Simulation summary

a (11-20)-oriented AgAl7 surface (space group R-3m) (thickness t = 5.7 Å) was studied in SOGGA (remark: doubtful: it includes the strain energy of another functional's geometry), where its γ_surf equals 1.22 J/m2.